Simulation summary

formula & symmetry & case & functional & remark & surface formation energy [J m⁻²] \\
\hline
Sr5Ca2 & C2/c & (001) surface, 10.6 Å film & PET-OMAD-S (machine-learned potential) & - & 0.42 \\
As1 Nb1 O24 P6 Sn2(2-1-13) slab & R3, no. 146 & - & r²SCAN & may be polar & 1.29 \\